Simulation summary

Q: What does r2SCAN give for SnMg₂LaGe (I4mm)?
A: The reflectance at 450 nm is 49 %, the reflectance at 550 nm is 52 %, the reflectance at 633 nm is 55 % and the reflectance at 650 nm is 55 %.

Q: What does PBEsol-1/2 give for SbTeI (C2/m) (on the r2SCAN+rVV10 structure)?
A: The calculated minimum direct band gap is 1.77 eV.

Q: What does r2SCAN give for Au₆MgBa₂Si (R3̄m)?
A: The electric field gradient Vzz at Ba is -2.96 ×10²¹ V/m², the asymmetry parameter η of the Ba EFG tensor is 0.00, the magnitude of CQ(Ba) is 16.9 MHz, the highest Ba NQR frequency is 8.46 MHz, the electric field gradient Vzz at Mg is -2.58 ×10²¹ V/m² and the asymmetry parameter η of the Mg EFG tensor is 0.00.

Q: What does r²SCAN+U give for V₃Fe₂LiO₈ (P4₃32)?
A: The maximum local moment m_max is 3.73 Bohr magnetons, the magnetization is 0.32 T and the ferromagnetic stabilization energy relative to the lowest competing magnetic order is -164 meV per magnetic atom.

Q: What does r2SCAN give for 1T-VSe₂?
A: The E_form is -0.84 eV/atom.

Q: What does r²SCAN+U+rVV10 give for Tl2VCl5F (I4mm)?
A: The per-atom electron population of the occupied Cl(3p) states is 5.4, the occupied Cl 3p band center relative to the valence band maximum is -2.22 eV, the per-atom electron population of the occupied F(2p) states is 5.4 and the occupied F 2p band center relative to the valence band maximum is -4.83 eV.

Q: What does r²SCAN+rVV10 give for BiLiNa₂Cl₆ (R3)?
A: The average atomic basin volume of sodium from Bader analysis is 9.2 Å^3, the average atomic basin volume of lithium from Bader analysis is 3.9 Å^3, the average atomic basin volume of bismuth from Bader analysis is 20.3 Å^3 and the average atomic basin volume of chlorine from Bader analysis is 33.5 Å^3.

Q: What does PBEsol give for Mn₂CaK₂Te₄ (Cm)?
A: The maximum site-projected spin moment is 3.900 Bohr magnetons.